Computed values

MgMnP2O7 (space group P-1) was studied in r2SCAN+U, where its VB1–VB2 splitting in the spin channel of the VBM equals 0.07 eV.
Y2RuIrAl (space group Imm2, No. 44) was studied in r²SCAN, where its volume-specific absorption cross-section σ_abs/V of a small sphere in H₂O (400–700 nm) equals 14 μm²/μm³ and its volume-specific absorption cross-section σ_abs/V of a small sphere in H₂O (700–1350 nm) equals 5.5 μm²/μm³.
HfSn2S2Se4 (space group Cm, No. 8) was studied in rev-vdW-DF2, where its E_f equals -0.72 eV atom⁻¹.
Within r2SCAN+rVV10, non-crystalline Ge39Te32Se29 (remark: a learned potential made the glass) is found to have an average Z*(Ge) of 2.18 e, an average Z*(Se) of -1.71 e and an average Z*(Te) of -1.09 e.